DFT results

With rVV10, we obtain for C20H14MnO10 (P-1) a volume of the unit cell (45 atoms) of 428.0 Å³. With r2SCAN+U, we obtain for Ni2FeRhO6 (R3) a unit cell volume (hexagonal axes, 30 atoms) of 298.2 Å³.